DFT results

trigonal Pb2 S2 Sn1 Te1 (space group P-3m1, No. 164) by r2SCAN -> unit cell volume 170.6 Å³, number of atoms in the cell 6
SrCo4Ge6 (space group I-42m) by r2SCAN -> unit cell volume 340.3 Å³, number of atoms in the cell 22
WTiMo2Te8 (space group Pm) by PBE+D3(BJ) -> unit cell volume (Z = 1) 290.4 Å³
HfTaCr (space group Imma) by PBEsol -> unit cell volume (12 atoms) 200.3 Å³
rhombohedral Ag1 Br3 Ge1 H3 P1 (space group R3m, No. 160) by HSE06 -> unit cell volume (hexagonal axes, Z = 3) 650.4 Å³
tetragonal Ca1 O6 Sn2 Sr1 (space group P4/mmm, No. 123) by PBEsol -> unit cell volume 132.0 Å³, number of formula units Z 1
monoclinic At6 Br3 La1 Sc2 (space group Cm, No. 8) by r2SCAN+D3(BJ) -> unit cell volume (Z = 2) 943.1 Å³, volume per atom 39.29 Å³
rhombohedral antimony (space group R-3m, No. 166) by RPBE -> unit cell volume (hexagonal axes, 6 atoms) 200.0 Å³
LaSiAl3 (space group I4mm) by r2SCAN+SOC -> unit cell volume 201.7 Å³, number of atoms in the cell 10
monoclinic Na2Co2TeO6 by r2SCAN (remark: doubtful: the cells may differ in a second way, such as a distortion that only some of them made, so their differences needn't come from the stated change) -> unit cell volume 257.3 Å³, number of formula units Z 2, volume per atom 11.69 Å³
MgF2 (space group Pa-3) by PBE -> unit cell volume (Z = 4) 125.8 Å³
hexagonal Ge1 Ni1 Ta1 (space group P6_3mc, No. 186) by PET-OMat-S (machine-learned potential) -> unit cell volume 87.63 Å³, number of formula units Z 2